Calculated properties

r2SCAN gives the (101) surface of Mg7Zr (I4/mmm) (ending in half a plane of Mg over Mg, Mg, Mg and Zr) a local moment on the zirconium atoms nearest the surface of 0.69 μ_B.